Q: What does r²SCAN shifted to the HSE06 gap give for Nb2SrFr2O7 (C2/m)?
A: The direct absorption onset at α = 1 μm⁻¹ is 4.30 eV, the calculated absorption threshold measured from the band-gap energy is 1.14 eV, the direct absorption onset at α = 10 μm⁻¹ is 4.65 eV, the direct-transition absorption coefficient α(589 nm) is 0.00 per μm and the ideal solar cell efficiency for a 0.5 μm thick absorber with direct absorption only is 0.0 %.

Q: What does r²SCAN+U shifted to the HSE06 gap give for KCr(SO4)2 (P-3)?
A: The direct absorption onset at α = 1 μm⁻¹ is 5.08 eV, the calculated absorption threshold measured from the band-gap energy is 0.05 eV, the direct absorption onset at α = 10 μm⁻¹ is 5.34 eV, the direct-transition absorption coefficient α(589 nm) is 0.00 per μm and the ideal solar cell efficiency for a 0.5 μm thick absorber with direct absorption only is 0.0 %.

Task: estimate the r²SCAN+rVV10 shifted to the HSE06 gap result for C12H10Br2N2Zn (P-1).
Answer: direct absorption onset at α = 1 μm⁻¹ 3.26 eV, calculated absorption threshold measured from the band-gap energy 0.00 eV, direct absorption onset at α = 10 μm⁻¹ 3.35 eV, direct-transition absorption coefficient α(589 nm) 0.00 per μm and ideal solar cell efficiency for a 0.5 μm thick absorber with direct absorption only 2.4 %

Q: What does r²SCAN shifted to the HSE06 gap give for CuCsC2 (P4_2/mmc)?
A: The direct absorption onset at α = 1 μm⁻¹ is 2.92 eV, the calculated absorption threshold measured from the band-gap energy is 0.10 eV, the direct absorption onset at α = 10 μm⁻¹ is 3.28 eV, the direct-transition absorption coefficient α(589 nm) is 0.00 per μm and the ideal solar cell efficiency for a 0.5 μm thick absorber with direct absorption only is 5.3 %.

Q: What does r²SCAN shifted to the HSE06 gap give for CrLiRbO4 (P31c)?
A: The direct absorption onset at α = 1 μm⁻¹ is 4.50 eV, the calculated absorption threshold measured from the band-gap energy is 0.06 eV, the direct absorption onset at α = 10 μm⁻¹ is 4.51 eV, the direct-transition absorption coefficient α(589 nm) is 0.00 per μm and the ideal solar cell efficiency for a 0.5 μm thick absorber with direct absorption only is 0.0 %.

Task: estimate the r²SCAN+rVV10 shifted to the HSE06 gap result for LaLi2NaBr6 (R3).
Answer: direct absorption onset at α = 1 μm⁻¹ 5.67 eV, calculated absorption threshold measured from the band-gap energy 0.17 eV, direct absorption onset at α = 10 μm⁻¹ 5.76 eV, direct-transition absorption coefficient α(589 nm) 0.00 per μm and ideal solar cell efficiency for a 0.5 μm thick absorber with direct absorption only 0.0 %

Task: estimate the r²SCAN+rVV10 shifted to the HSE06 gap result for C7H5NO5Pb (P2_1/c).
Answer: direct absorption onset at α = 1 μm⁻¹ 3.92 eV, calculated absorption threshold measured from the band-gap energy 0.23 eV, direct absorption onset at α = 10 μm⁻¹ 4.10 eV, direct-transition absorption coefficient α(589 nm) 0.00 per μm and ideal solar cell efficiency for a 0.5 μm thick absorber with direct absorption only 0.1 %

Q: What does r²SCAN+rVV10 shifted to the HSE06 gap give for PdN2F2 (C2/m)?
A: The direct absorption onset at α = 1 μm⁻¹ is 3.29 eV, the calculated absorption threshold measured from the band-gap energy is 0.25 eV, the direct absorption onset at α = 10 μm⁻¹ is 3.29 eV, the direct-transition absorption coefficient α(589 nm) is 0.00 per μm and the ideal solar cell efficiency for a 0.5 μm thick absorber with direct absorption only is 2.1 %.

Q: What does r²SCAN+rVV10 shifted to the HSE06 gap give for strontium indium sulfide (SrIn2S4) (Cccm)?
A: The direct absorption onset at α = 1 μm⁻¹ is 3.35 eV, the calculated absorption threshold measured from the band-gap energy is 0.09 eV, the direct absorption onset at α = 10 μm⁻¹ is 3.96 eV, the direct-transition absorption coefficient α(589 nm) is 0.00 per μm and the ideal solar cell efficiency for a 0.5 μm thick absorber with direct absorption only is 1.9 %.

Task: estimate the r²SCAN+U shifted to the HSE06 gap result for Yb2Co(SO4)2(TeO3)2 (P-1).
Answer: direct absorption onset at α = 1 μm⁻¹ 3.67 eV, calculated absorption threshold measured from the band-gap energy 0.40 eV, direct absorption onset at α = 10 μm⁻¹ 3.69 eV, direct-transition absorption coefficient α(589 nm) 0.00 per μm and ideal solar cell efficiency for a 0.5 μm thick absorber with direct absorption only 0.6 %

Q: What does r²SCAN shifted to the HSE06 gap give for BaGeO2S (Cmcm)?
A: The direct absorption onset at α = 1 μm⁻¹ is 4.37 eV, the calculated absorption threshold measured from the band-gap energy is 0.18 eV, the direct absorption onset at α = 10 μm⁻¹ is 5.59 eV, the direct-transition absorption coefficient α(589 nm) is 0.00 per μm and the ideal solar cell efficiency for a 0.5 μm thick absorber with direct absorption only is 0.0 %.

Q: What does r²SCAN+U shifted to the HSE06 gap give for Ni4ZnO5 (C2/m)?
A: The direct absorption onset at α = 1 μm⁻¹ is 4.66 eV, the calculated absorption threshold measured from the band-gap energy is 0.75 eV, the direct absorption onset at α = 10 μm⁻¹ is 4.98 eV, the direct-transition absorption coefficient α(589 nm) is 0.00 per μm and the ideal solar cell efficiency for a 0.5 μm thick absorber with direct absorption only is 0.0 %.

Q: What does r²SCAN shifted to the HSE06 gap give for herderite (CaBePO4F)?
A: The direct absorption onset at α = 1 μm⁻¹ is 8.85 eV, the calculated absorption threshold measured from the band-gap energy is 0.71 eV, the direct absorption onset at α = 10 μm⁻¹ is 9.51 eV, the direct-transition absorption coefficient α(589 nm) is 0.00 per μm and the ideal solar cell efficiency for a 0.5 μm thick absorber with direct absorption only is 0.0 %.

Q: What does r²SCAN+rVV10 shifted to the HSE06 gap give for Dy2SmRb3Se6 (C2/m) (remark: 4f levels left out)?
A: The direct absorption onset at α = 1 μm⁻¹ is 3.42 eV, the calculated absorption threshold measured from the band-gap energy is 0.74 eV, the direct absorption onset at α = 10 μm⁻¹ is 3.51 eV, the direct-transition absorption coefficient α(589 nm) is 0.00 per μm and the ideal solar cell efficiency for a 0.5 μm thick absorber with direct absorption only is 1.3 %.

Q: What does r²SCAN+U shifted to the HSE06 gap give for MoNa2RbF6 (Pnnm)?
A: The direct absorption onset at α = 1 μm⁻¹ is 7.16 eV, the calculated absorption threshold measured from the band-gap energy is 3.35 eV, the direct absorption onset at α = 10 μm⁻¹ is 8.20 eV, the direct-transition absorption coefficient α(589 nm) is 0.00 per μm and the ideal solar cell efficiency for a 0.5 μm thick absorber with direct absorption only is 0.0 %.

Task: estimate the r²SCAN+U shifted to the HSE06 gap result for sodium manganese silicate (Na2MnSiO4) (Pc).
Answer: direct absorption onset at α = 1 μm⁻¹ 4.30 eV, calculated absorption threshold measured from the band-gap energy 0.28 eV, direct absorption onset at α = 10 μm⁻¹ 6.62 eV, direct-transition absorption coefficient α(589 nm) 0.00 per μm and ideal solar cell efficiency for a 0.5 μm thick absorber with direct absorption only 0.0 %